{"compound": "LuTeBr", "space_group": "P4/mmm", "method": "r²SCAN+rVV10", "net moment [μB/atom]": 0.00}
{"compound": "CaPtAl2", "space_group": "Cmcm", "method": "GGA-PBE", "net moment [μB/atom]": 0.00}
{"compound": "Li2(OH)F", "space_group": "I4mm", "method": "r²SCAN+rVV10", "net moment [μB/atom]": 0.00}
{"compound": "LiYS2", "space_group": "R-3m", "method": "HSE", "net moment [μB/atom]": 0.00}
{"compound": "CaCoRh2Si2", "space_group": "Cmmm", "method": "r²SCAN", "net moment [μB/atom]": 0.00}
{"compound": "Co2H", "space_group": "Pn-3m", "method": "r²SCAN", "net moment [μB/atom]": 1.02}
{"compound": "Sr4Ti5P2O9", "space_group": "P4/mmm", "method": "r²SCAN", "net moment [μB/atom]": 0.00}
{"compound": "CoWCl5", "space_group": "C2/m", "method": "r²SCAN+U", "net moment [μB/atom]": 0.00}
{"compound": "KTi3Bi3Te", "space_group": "R-3m", "method": "r²SCAN", "net moment [μB/atom]": 0.00}
{"compound": "Na2LuYO4", "space_group": "C2/c", "method": "HSE", "net moment [μB/atom]": 0.00}
{"compound": "NaYTl2", "space_group": "P4/mmm", "method": "r²SCAN", "net moment [μB/atom]": 0.00}
{"compound": "HoAuSi", "space_group": "P63mc", "method": "GGA-PBE", "remark": "4f moments left out", "net moment [μB/atom]": 0.00}